{"formula": "monoclinic Pt2CuS4", "sg": "P2/m", "case": "missing S atom (V_S), defect on 2n (0.24, 0.5, 0.78), at its most favourable allowed chemical potentials", "xc": "r2SCAN with HSE06 band edges", "formation energy (charge +2, Fermi level at VBM) [eV]": 1.89, "formation energy (charge +1, Fermi level at VBM) [eV]": 1.50, "formation energy (charge 0, Fermi level at VBM) [eV]": 1.35, "formation energy (charge -1, Fermi level at VBM) [eV]": 2.36, "formation energy (charge -2, Fermi level at VBM) [eV]": 3.72}